Computed values

* Al₂Ga₃N₄Sb (No. 8): PBEsol volume of the conventional unit cell 265.2 Å³, number of formula units Z 2
* WPtMo2S8 (P-6m2): vdW-DF-cx volume of the conventional unit cell 213.8 Å³, number of formula units Z 1, volume per atom 17.82 Å³
* Ga₂InAs₃ (No. 156): PBEsol volume of the conventional unit cell 147.2 Å³, number of formula units Z 1
* stannite-type SnHgCu₂Se₄: PBE volume of the conventional unit cell (16 atoms) 410.3 Å³
* HgCuRbF₆ (No. 74): r²SCAN volume of the conventional unit cell 554.4 Å³, number of formula units Z 4
* In₃NbN₄ (No. 221): PET-OMAD-S (machine-learned potential) volume of the conventional unit cell 97.57 Å³, number of formula units Z 1
* SiC (No. 187): LDA volume of the conventional unit cell 52.29 Å³, number of formula units Z 2
* Zr₃S₃Se₂Te (No. 8): rVV10 volume of the conventional unit cell 464.9 Å³, number of atoms in the cell 18
* YGa5Al (P4/mmm): r²SCAN volume of the conventional unit cell 134.3 Å³, number of atoms in the cell 7
* GaZnAgPd (No. 216): PBEsol volume of the conventional unit cell 235.4 Å³, number of formula units Z 4
* Ag₅ZnHf₆ (No. 35): N12 volume of the conventional unit cell (24 atoms) 451.7 Å³, volume per atom 18.82 Å³
* BaCu2GeSe4 (P3221): HSEsol volume of the conventional unit cell (Z = 3) 583.7 Å³
* GaAl₅P₂As₃Sb (No. 8): GFN1-xTB (tight binding) volume of the conventional unit cell 535.1 Å³, number of formula units Z 2, volume per atom 22.30 Å³
* BaGeN2 (Cmce): PBEsol volume of the conventional unit cell (32 atoms) 520.0 Å³
* Cd2SnSiAs4 (I-4): PET-OMAD-S (machine-learned potential) volume of the conventional unit cell 412.9 Å³, number of formula units Z 2, volume per atom 25.81 Å³
* Ga2Al3PBi4 (R3m): r2SCAN+D3(BJ)+SOC volume of the conventional unit cell (hexagonal axes) 874.5 Å³, number of formula units Z 3
* TiZrHf₂Se₈ (No. 121): PBE volume of the conventional unit cell 574.7 Å³, number of atoms in the cell 24
* SnSSe (No. 160): PBE+D3(BJ) volume of the conventional unit cell (hexagonal axes) 202.7 Å³, number of atoms in the cell 9
* Al₈Mn₄Dy (No. 139): r²SCAN volume of the conventional unit cell (Z = 2) 401.4 Å³, volume per atom 15.44 Å³
* Pt₂Hf₃Mg (No. 26): MACE-MPA-0 (machine-learned potential) volume of the conventional unit cell 238.9 Å³, number of formula units Z 2, volume per atom 19.91 Å³
* HgCdGeSiP₄ (No. 82): r²SCAN volume of the conventional unit cell 348.7 Å³, number of formula units Z 2
* Ni₉Pa₂P (No. 71): r²SCAN volume of the conventional unit cell 312.5 Å³, number of formula units Z 2
* Mg2NbZn3 (P4/mmm): AM05 volume of the conventional unit cell 98.19 Å³, number of formula units Z 1, volume per atom 16.36 Å³
* AlRe₃ (No. 223): PBE volume of the conventional unit cell 118.5 Å³, number of formula units Z 2, volume per atom 14.81 Å³
* Ba5S4Se (C2/m): HSE06 volume of the conventional unit cell 672.0 Å³, number of formula units Z 2
* Ti₂Zr₃O₅ (No. 12): PBEsol volume of the conventional unit cell 245.2 Å³, number of formula units Z 2
* TiGd₄O₄Se₄ (No. 12): r²SCAN volume of the conventional unit cell 512.2 Å³, number of formula units Z 2
* Al₂Mn₃Si₃O₁₂ (No. 230): r2SCAN+U+rVV10 volume of the conventional unit cell 1558 Å³, number of formula units Z 8, volume per atom 9.740 Å³
* Pt₄Zr₂HfSb₄ (No. 121): r²SCAN volume of the conventional unit cell 508.4 Å³, number of atoms in the cell 22
* Te (No. 69): r2SCAN+D3(BJ) volume of the conventional unit cell (8 atoms) 249.0 Å³
* Rb2NaIrCl6 (Fm-3m): vdW-DF3-opt2 volume of the conventional unit cell 1022 Å³, number of formula units Z 4, volume per atom 25.54 Å³
* Ag₁₀AuPt (No. 8): EAM (force field) volume of the conventional unit cell 402.3 Å³, number of formula units Z 2